DFT results

With r²SCAN, we obtain for Zr₃Pd₂Zn [P4mm, tetragonal] a unit cell volume (6 atoms) of 110.9 Å³.
Calculations on Hg₂RhTaO₆ [C2/m, monoclinic] with r²SCAN yield a unit cell volume (Z = 2) of 237.8 Å³ and a volume per atom of 11.89 Å³.
Calculations on ThPt₁₂ [R-3m, rhombohedral] with r²SCAN yield a unit cell volume (hexagonal axes, Z = 3) of 679.8 Å³.
Calculations on cubic Laves phase ErAl₂ with MACE-MPA-0 (machine-learned potential) yield a unit cell volume of 481.0 Å³, a number of formula units Z of 8 and a volume per atom of 20.04 Å³.
Calculations on MgCdZn2Se4 [Cm] with GGA-PBEsol yield a unit cell volume (16 atoms) of 396.3 Å³.
With GGA-PBEsol, we obtain for ReNiSn [P-43m, cubic] a unit cell volume of 197.1 Å³ and a number of formula units Z of 4.
With GGA-PBE, we obtain for Sn₄S₇Se [R3m, rhombohedral] a unit cell volume (hexagonal axes) of 897.2 Å³ and a number of formula units Z of 3.
Calculations on Hf₂TaSe₄Te₂ [C2/m, monoclinic] with rev-vdW-DF2 yield a unit cell volume of 463.6 Å³ and a number of atoms in the cell of 18.